Simulation summary

Ir$_{2}$MgSrO$_{6}$ in P$\bar{3}$1m by r2SCAN -> magnetic moment 0.00 μB per formula unit
RhKCsF$_{6}$ in P3m1 by OFR2 (remark: another spin order may be lower) -> net moment 1.00 μB/formula unit
columbite-type zinc metavanadate by r2SCAN+rVV10 -> total magnetic moment 0.00 μB per formula unit
K2AgVSe4 in Fddd by r2SCAN+rVV10 -> net magnetic moment 0.00 μB/formula unit
Y$_{3}$Ge$_{2}$C$_{12}$ in P$\bar{3}$m1 by rev-vdW-DF2 -> net magnetic moment 0.00 μB per formula unit
Sc2Fe3Ru in R-3m by r2SCAN -> net moment per formula unit 6.16 μB
SnMnAg$_{2}$Te$_{4}$ in I$\bar{4}$2m by r2SCAN+rVV10 -> net magnetic moment per formula unit 0.00 μB
ScZnKTe$_{3}$ in Cmcm by r2SCAN+rVV10 -> net moment 0.00 μB/formula unit
Hf$_{5}$LuSi$_{4}$ in Amm2 by r2SCAN -> magnetic moment 0.00 μB/formula unit
As₃LuZn₃ in #164 by r2SCAN -> net moment per formula unit 0.00 μB
Sc$_{2}$CaO in R$\bar{3}$m by r2SCAN -> net magnetic moment 0.00 μB/formula unit
Ru$_{4}$GeSi in P$\bar{6}$m2 by PBE (remark: another spin order may be lower) -> magnetic moment per formula unit 1.59 μB